Calculations on C16H16BrNO2 (P-1) with r²SCAN+rVV10 yield an avg. Bader vol. (C) of 8.8 Å^3, an avg. Bader vol. (H) of 6.5 Å^3, an avg. Bader vol. (O) of 15.0 Å^3, an avg. Bader vol. (N) of 10.3 Å^3 and an avg. Bader vol. (Br) of 35.4 Å^3.
Calculations on Sr3Ca12La (P4/mmm) with r2SCAN yield an avg. Bader vol. (Sr) of 33.0 Å^3, an avg. Bader vol. (Ca) of 44.3 Å^3 and an avg. Bader vol. (La) of 97.7 Å^3.